{"compound": "La4S2Br3", "space_group": "P-3m1", "method": "r²SCAN+rVV10", "reflectance (λ = 450 nm) [%]": 21, "reflectance (λ = 550 nm) [%]": 32, "reflectance (λ = 633 nm) [%]": 62, "reflectance (λ = 650 nm) [%]": 67}
{"compound": "V6InGe", "space_group": "Pm-3", "method": "r²SCAN", "reflectance (λ = 450 nm) [%]": 55, "reflectance (λ = 550 nm) [%]": 57, "reflectance (λ = 633 nm) [%]": 55, "reflectance (λ = 650 nm) [%]": 55}
{"compound": "CaAg5In2", "space_group": "Immm", "method": "r²SCAN", "reflectance (λ = 450 nm) [%]": 61, "reflectance (λ = 550 nm) [%]": 78, "reflectance (λ = 633 nm) [%]": 81, "reflectance (λ = 650 nm) [%]": 82}
{"compound": "ScZr5", "space_group": "P-62m", "method": "r²SCAN", "reflectance (λ = 450 nm) [%]": 60, "reflectance (λ = 550 nm) [%]": 63, "reflectance (λ = 633 nm) [%]": 61, "reflectance (λ = 650 nm) [%]": 61}
{"compound": "MgZr4C3", "space_group": "R-3m", "method": "r²SCAN", "reflectance (λ = 450 nm) [%]": 52, "reflectance (λ = 550 nm) [%]": 50, "reflectance (λ = 633 nm) [%]": 45, "reflectance (λ = 650 nm) [%]": 45}
{"compound": "MgAu8Sn2", "space_group": "Immm", "method": "r²SCAN", "reflectance (λ = 450 nm) [%]": 67, "reflectance (λ = 550 nm) [%]": 72, "reflectance (λ = 633 nm) [%]": 76, "reflectance (λ = 650 nm) [%]": 77}
{"compound": "ScRh2PtB", "space_group": "P4/mmm", "method": "r²SCAN", "reflectance (λ = 450 nm) [%]": 57, "reflectance (λ = 550 nm) [%]": 58, "reflectance (λ = 633 nm) [%]": 54, "reflectance (λ = 650 nm) [%]": 55}
{"compound": "LaZnIn2", "space_group": "Cmcm", "method": "r²SCAN", "reflectance (λ = 450 nm) [%]": 60, "reflectance (λ = 550 nm) [%]": 59, "reflectance (λ = 633 nm) [%]": 60, "reflectance (λ = 650 nm) [%]": 60}